* K2Na4Be2O5 (P42/mnm, No. 136): r2SCAN meta-GGA modulus of elasticity in shear 20 GPa, modulus of elasticity 53 GPa
* Ti3Ta2Nb7 (Immm, No. 71): r2SCAN meta-GGA modulus of elasticity in shear 35.9 GPa, modulus of elasticity 100 GPa, Poisson's ratio 0.40, crystal density 9.00 g/cm³, B 160 GPa, universal elastic anisotropy (AU) 0.68
* Ag6TeF12 (R-3, No. 148): r2SCAN meta-GGA modulus of elasticity in shear 10.5 GPa, modulus of elasticity 29.7 GPa, Poisson's ratio 0.42, crystal density 5.65 g/cm³, B 57.7 GPa, universal elastic anisotropy (AU) 0.47
* GaAlO3 (R32): r2SCAN meta-GGA modulus of elasticity in shear 129 GPa, modulus of elasticity 330 GPa
* Pd3AgSn4 (P63/mmc, No. 194): r2SCAN meta-GGA modulus of elasticity in shear 26 GPa, modulus of elasticity 73 GPa
* NdRuSi3 (I4mm): r2SCAN meta-GGA modulus of elasticity in shear 65.5 GPa, modulus of elasticity 167 GPa, Poisson's ratio 0.28, crystal density 6.20 g/cm³, B 125 GPa, universal elastic anisotropy (AU) 0.02
* V4CrCo (P4/mmm): r2SCAN meta-GGA modulus of elasticity in shear 69.6 GPa, modulus of elasticity 183 GPa, Poisson's ratio 0.32, crystal density 6.94 g/cm³, B 167 GPa, universal elastic anisotropy (AU) 0.29
* rock-salt manganese monoxide (Fm-3m, No. 225): r2SCAN+U modulus of elasticity in shear 68 GPa, modulus of elasticity 179 GPa; vs observed: shear modulus = 68.49 GPa (rock salt, 296 K, Hill average of single-crystal constants, pulse ultrasonics), Young's modulus = 176 GPa (polycrystal, 298 K)
* Fe2TiSi (Fm-3m): r2SCAN+rVV10 modulus of elasticity in shear 175 GPa, modulus of elasticity 428 GPa
* Cu2AuAl (I4/mmm, No. 139): r2SCAN meta-GGA modulus of elasticity in shear 39.9 GPa, modulus of elasticity 110 GPa, Poisson's ratio 0.38, crystal density 10.7 g/cm³, B 153 GPa, universal elastic anisotropy (AU) 7.5
* SrNiP2O7 (P21/c, No. 14): r2SCAN+U modulus of elasticity in shear 43.2 GPa, modulus of elasticity 108 GPa, Poisson's ratio 0.25, crystal density 3.85 g/cm³, B 70.6 GPa, universal elastic anisotropy (AU) 0.40
* Sr3SbN (P63/mmc): r2SCAN+rVV10 modulus of elasticity in shear 17.1 GPa, modulus of elasticity 44.3 GPa, Poisson's ratio 0.30, crystal density 4.70 g/cm³, B 36.4 GPa, universal elastic anisotropy (AU) 6.0